DFT results

Ti₃WN₆ (#166) | r2SCAN | density ρ 5.40 g/cm3 | E_coh per atom 6.08 eV/atom | N(E_F) 0.02 per eV per atom
Ca₂Ag₃AuAl₄ (#115) | r2SCAN | incompressibility 73 GPa
La₅PdTe₄ (#139) | r2SCAN+rVV10 | D(E_F) 0.72 per eV per atom
CsRbZnF₅ (#47) | r2SCAN | nearest-neighbour Zn–F distance 1.88 Å | nearest-neighbour Rb–F distance 2.95 Å | nearest-neighbour Cs–F distance 3.10 Å
C₃₀H₄₄S₄ (#2) | r2SCAN+rVV10 | calculated band gap 2.94 eV
Sc₂HfZn₆ (#191), (101̄0) facet, 19.3 Å thick layer | optB88-vdW | electronic DOS in a window of about ±0.2 eV centered on the Fermi energy 0.817 states/eV per atom
TiTa₂Nb₆ (#12) | r2SCAN | ħω_p 5.43 eV | √⟨v_F²⟩ 3.80 ×10⁵ m/s | ρ·λ 7.09 ×10⁻¹⁶ Ω m² | lowest plasma frequency ω_p 5.20 eV | largest principal plasma frequency 5.64 eV | resistivity scaling figure of merit ρλ for the best axis 6.77 ×10⁻¹⁶ Ω m²
NaLuMg₂Cd₄Te₈ (#164), bands: hse06, direction: fastest, kelvin: 300, field: 100, length: 50 | ensemble Monte Carlo (on r2SCAN's valleys corrected by HSE06) | transient electron drift velocity averaged over the initial 50 nm at 100 kV/cm 1.74 10⁷ cm/s | μ_e along the field (Monte Carlo) 470 cm²/(V s)